First-principles data

crystal, theory, γ_int [J/m2]
"PdSi contact to Si(001), with Ir segregated at the interface", DFT-r2SCAN, 0.67
Ti₂Ga₃ contact to AlGaSb₂(110), DFT-r2SCAN, 1.02
Ti2Pd3 on Ge(110), DFT-r2SCAN, 0.17
K contact to Si(111), DFT-r2SCAN, 0.43
V₂H contact to GaAs(110), DFT-r2SCAN, 0.86
NbZn₃ contact to Ge(111), DFT-r2SCAN, 0.86
ZrGe₂ contact to AlGaAs₂(001), DFT-r2SCAN, 0.184
V3B2 on ZnO(0001), DFT-r2SCAN, -0.73
NbSn2 on 6H-SiC(000-1), DFT-r2SCAN, 1.55
Tl contact to ZnS(110), DFT-r2SCAN, 0.41
Ca2In on GaAs(001), DFT-r2SCAN, -0.91
ErSi contact to c-BN(110), DFT-r2SCAN, 2.69